First-principles data

DFT (r2SCAN) predicts that the Vac_Ge[0] defect in MgNi₉Ge₂ (P4/mmm) (cell size N_atoms = 48) has a density of states within about 0.4 eV of the Fermi level of 0.669 states/eV per atom, a spin polarisation near the Fermi level of -47.05 %, a net spin moment of the cell of 11.64 μB and a largest spin moment on one atom of 0.529 μB.

r²SCAN + SOC predicts that Pb₃ZrTi₂O₉ (Pmm2) has a valence spin splitting of 13 meV, a valence spin splitting coefficient α of 0.40 eV Å, a conduction spin splitting of 2 meV and a conduction spin splitting coefficient α of 0.10 eV Å.